Formula & Symmetry & System & Functional & Result \\
\hline
Ba2Bi2O2Te3 & C2/m & gap: HSE06, wavelength: 1550, thickness: 500 & an independent-particle absorption spectrum (r2SCAN, shifted to HSE06's gap) & calculated height of the onset of absorption above the band gap 0.18 eV; refractive index at 1550 nm 3.37; birefringence at 1550 nm 1.384 \\
GdCr$_{2}$SbO$_{6}$ & Pc, No. 7 & gap: HSE06, wavelength: 589, thickness: 500 & an independent-particle absorption spectrum (r2SCAN, shifted to HSE06's gap) & calculated height of the onset of absorption above the band gap 0.29 eV; refractive index at 589 nm 2.42; birefringence at 589 nm 0.077 \\